When a neutral As-on-Co antisite in LaCoAs2 in P4/nmm (32-atom cell) is calculated with r²SCAN, the avg. 1NN radial relaxation around the defect (+ outward, − inward) is 0.336 Å and the maximum displacement of a host atom from its unrelaxed position is 0.363 Å.
When neutral Cu on the Y site in Y2Pt3CuGe4 in P-4m2 (cell size N_atoms = 30) is calculated with r²SCAN, the avg. 1NN radial relaxation around the defect (+ outward, − inward) is 0.003 Å and the maximum displacement of a host atom from its unrelaxed position is 0.079 Å.
When a neutral Nb vacancy in Hf2NbAl in P4/mmm (32-atom cell) is calculated with r²SCAN, the avg. 1NN radial relaxation around the defect (+ outward, − inward) is -0.007 Å and the maximum displacement of a host atom from its unrelaxed position is 0.090 Å.
We ran r²SCAN on a neutral Cu-on-Pt antisite in RhPt2Cu5 in I4/mmm (32-atom cell) and found that its avg. 1NN radial relaxation around the defect (+ outward, − inward) is -0.034 Å and its maximum displacement of a host atom from its unrelaxed position is 0.038 Å.
We ran r²SCAN on a neutral Hf vacancy in HfZrZn2 in P4/mmm (32-atom cell) and found that its avg. 1NN radial relaxation around the defect (+ outward, − inward) is -0.160 Å and its maximum displacement of a host atom from its unrelaxed position is 0.160 Å.
We ran r²SCAN on a neutral vacancy on the As sublattice (site 2 of 4) in In5Ga2P3As4 in Cm (cell size N_atoms = 42) and found that its avg. 1NN radial relaxation around the defect (+ outward, − inward) is -0.240 Å and its maximum displacement of a host atom from its unrelaxed position is 0.427 Å.
When neutral Pt on the Ni site (site 3 of 3) in MoPt6Ni5 in Cmmm (cell size N_atoms = 36) is calculated with r²SCAN, the avg. 1NN radial relaxation around the defect (+ outward, − inward) is 0.037 Å and the maximum displacement of a host atom from its unrelaxed position is 0.063 Å.
When a neutral S vacancy (5-fold site) in LiSbS2 in R-3 (48-atom cell) is calculated with r²SCAN, the avg. 1NN radial relaxation around the defect (+ outward, − inward) is 0.053 Å and the maximum displacement of a host atom from its unrelaxed position is 0.475 Å.
When neutral As on the Cu site in BaCuBiAs in P4/nmm (cell size N_atoms = 32) is calculated with r²SCAN, the avg. 1NN radial relaxation around the defect (+ outward, − inward) is 0.103 Å and the maximum displacement of a host atom from its unrelaxed position is 0.120 Å.
When a neutral Ru-on-V antisite (next to 2 Ru and 6 V) in V7Ru in Im-3m (32-atom cell) is calculated with r²SCAN, the avg. 1NN radial relaxation around the defect (+ outward, − inward) is 0.000 Å and the maximum displacement of a host atom from its unrelaxed position is 0.057 Å.
When a neutral vacancy on the Se sublattice (site 2 of 2) in Hf5S8Se2 in P3m1 (cell size N_atoms = 45) is calculated with r²SCAN+D3(BJ), the avg. 1NN radial relaxation around the defect (+ outward, − inward) is 0.339 Å and the maximum displacement of a host atom from its unrelaxed position is 0.359 Å.
We ran r²SCAN on a neutral vacancy on the Be sublattice in BeCdSSe in P3m1 (cell size N_atoms = 36) and found that its avg. 1NN radial relaxation around the defect (+ outward, − inward) is 0.187 Å and its maximum displacement of a host atom from its unrelaxed position is 0.325 Å.